r2SCAN with HSE06 band edges gives Dy on Mg's site in Mg2GaPN4 in Pmn21 (remark: further charges may be stable; 4f levels left out) a (+1/−1) transition level above the valence band of 3.57 eV and a (+1/−1) transition level below the conduction band of 0.48 eV.
DFT-PBEsol gives orthorhombic HfTaMo<sub>4</sub> in Cmmm (constrained to the TiTaMo<sub>4</sub> lattice) a calculated energy band gap of 0.0 eV.
DFT-r2SCAN gives Nb4Ge2C in Pbam a mean imaginary dielectric constant ε₂ due to interband transitions at wavelengths of 800 to 2500 nm of 30.
DFT-r2SCAN predicts that monoclinic Mg<sub>2</sub>FeTi<sub>3</sub>N<sub>6</sub> in P2<sub>1</sub>/m has a G of 159 GPa and an elastic modulus (E) of 386 GPa.
DFT-r2SCAN gives cubic ScTiIrZn in F-43m a cell volume per atom of 16 Å3/atom.
r2SCAN+rVV10 predicts that the cubic CdS(100)/tetragonal AgGaS<sub>2</sub>(101) interface has a work of separation of 0.669 J/m², a shortest film–substrate distance of 2.40 Å and an interface dipole potential of -0.269 eV.
DFT-HSE06 gives a Ca-on-K antisite defect in monoclinic C<sub>12</sub>H<sub>16</sub>CaK<sub>2</sub>N<sub>12</sub>O<sub>16</sub> in C2/m (remark: further charges may be stable) a (+1/0) donor level above the valence band of 5.46 eV and a donor ionization energy (+1/0) of 0.74 eV.
r2SCAN+D4 gives monoclinic BAl<sub>2</sub>N<sub>3</sub> in Cc (ε<sub>biax</sub> = -1% in the (100) plane) a mean clamped-ion dielectric constant of 4.465 and a directionally averaged long-wavelength refractive index of 2.113.